First-principles data

| Crystal | Symmetry | Functional | Maximum altermagnetic spin splitting [eV] | Average AM spin splitting [eV] | E(lowest non-altermagnetic order) − E(lowest altermagnetic order) [meV per magnetic atom] |
|---|---|---|---|---|---|
| Ge2MoO6 | #109 | r2SCAN+U | 0.16 | 0.030 | 1.7 |